Calculated properties

[DFT-r2SCAN] Mg2ZrNbN4 (space group P2/m): unscreened plasma energy of free electrons = 3.98 eV, least unscreened plasma energy over polarisations = 2.94 eV, lowest plasmon = 1.65 eV, width of clear window above plasmon = 0.93 eV, sunlight absorbed by an opaque piece = 63 %, daylight through a 10 nm film = 87 %
[DFT-HSE06] C6N4 (ethenetetracarbonitrile) (space group P21/c): computed least direct gap = 3.05 eV
[DFT-HSE06] HfZrO4 (space group Pc), vacancy of O next to a vacancy of Zr, an ordered alloy (remark: the host may rearrange around v_O–v_Zr(+2); a lower state of v_O–v_Zr(+2) may be missing; v_Zr(0) can rearrange into a lower defect; the host may rearrange around v_Zr(0); v_Zr can rearrange into a lower defect): binding energy (positive if they attract) (v_O(+2) + v_Zr(0) → v_O–v_Zr(+2)) = 1.44 eV
[r²SCAN+rVV10] Ba3Ta2S8 (space group R-3m): bulk modulus = 43 GPa
[MS-B86bl] Ta3RuSe8 (space group Cm), neutral Ta interstitial (Ta_i), 24 atoms per supercell, pure elements as reference (remark: doubtful: it includes the strain energy of another functional's geometry): formation energy = 0.7 eV
[r²SCAN+rVV10] SnN2F2 (space group Cm): elastic constant (C11) = 20.3 GPa, elastic constant (C12) = 13.9 GPa, elastic constant (C13) = 5.6 GPa, elastic constant (C22) = 32.7 GPa, elastic constant (C23) = 9.5 GPa, elastic constant (C33) = 10.9 GPa
[DFT-r2SCAN] Y3ScO6 (space group R-3): mean linear thermal expansion (100 K) = 1.9 ppm/K, mean linear thermal expansion (200 K) = 5.0 ppm/K, mean linear thermal expansion (300 K) = 6.5 ppm/K, mean linear thermal expansion (400 K) = 7.2 ppm/K, mean linear thermal expansion (500 K) = 7.6 ppm/K, mean linear thermal expansion (700 K) = 7.9 ppm/K
[r²SCAN+rVV10] Rh(111) on TaN-ended Ta2N(10−11) (ε-Fe2N structure): spacing = 1.96 Å
[DFT-HSE06] Sr2GdBiO6 (space group P21/c): computed band gap = 3.6 eV
[DFT-r2SCAN] Y4PSe3 (space group I4/mmm): nearest neighbours (Y–P) = 2.71 Å, nearest neighbours (Y–Se) = 2.86 Å
[DFT-r2SCAN] KAuO (space group I4/mmm): field gradient Vzz (K) = 2.43 ×10²¹ V/m², field gradient's asymmetry (K) = 0.96, quadrupole coupling size (K) = 3.54 MHz, highest NQR line (K) = 2.02 MHz, field gradient Vzz (O) = -11.7 ×10²¹ V/m², field gradient's asymmetry (O) = 0.29
[r²SCAN+rVV10] NbRhS4 (space group Pmn21): gap slope with pressure = -25.1 meV/GPa, computed gap slope with log volume = 0.88 eV, computed least direct gap slope with log volume = 0.76 eV, hydrostatic bulk modulus = 35.1 GPa
[r²SCAN+U] Yb2CoRuO6 (space group P-1): quadrupole coupling size (Ru) = 27.5 MHz, highest NQR line (Ru) = 7.39 MHz
[DFT-PBEsol] Sc3SiS2 (space group Immm), (001) plane strained biaxially by +0.5%: volume = 18 Å³ per atom
[r²SCAN+rVV10] K2Ca4AuSnSb2 (space group I4/mmm): magnetic moment = 0.0 μB per atom
[DFT-r2SCAN] ThP2 (space group Pnma): shear modulus = 58 GPa, Young's modulus = 147 GPa
[DFT-r2SCAN] CrN2 (chromium dinitride) (space group P-6m2): electron effective mass = 1.20 electron masses
[DFT-r2SCAN] MnFeAl2 (space group P4/mmm): absorption of a small sphere in water (400 to 700 nm) = 13 μm²/μm³, absorption of a small sphere in water (700 to 1350 nm) = 4.6 μm²/μm³
[r²SCAN, with HSE06's ε∞] YTiRuO6 (space group P1): static dielectric constant = 20
[r²SCAN+rVV10] Cs4NpPu3Se8 (space group R-3m): nearest neighbours (Np–Se) = 2.95 Å, nearest neighbours (Pu–Se) = 2.95 Å, nearest neighbours (Cs–Se) = 3.59 Å
[DFT-r2SCAN] ZnBeS2 (space group Cm), temp. 300 K: lattice thermal conductivity = 19 W/(m K), isotopically pure lattice thermal conductivity = 20 W/(m K), lattice thermal conductivity in 100 nm grains = 7.5 W/(m K), lattice thermal diffusivity = 9.6 mm²/s, isochoric heat capacity = 2.02 MJ/(m³ K), heat capacity weighted anharmonic linewidth percent of frequency = 0.70
[DFT-r2SCAN] LiGe2N3 (space group Cmc21): rms displacement along one axis (Li, 0 K) = 7.9 pm, rms displacement along one axis (Li, 300 K) = 9.8 pm, rms displacement along one axis (N, 0 K) = 5.1 pm, rms displacement along one axis (N, 300 K) = 6.7 pm, rms displacement along one axis (Ge, 0 K) = 3.3 pm, rms displacement along one axis (Ge, 300 K) = 5.5 pm
[r²SCAN+rVV10] Cs4VTe4 (space group P42/nmc): site moments (V) = 1.20 μB, site moments (Te) = -0.04 μB
[DFT-r2SCAN] Ca8AgGa2 (space group C2/m): states at the Fermi level per eV per atom of its element (Ca 3d) = 0.44, states at the Fermi level per eV per atom of its element (Ag 4d) = 0.021, states at the Fermi level per eV per atom of its element (Ga 4s) = 0.010, states at the Fermi level per eV per atom of its element (Ga 4p) = 0.59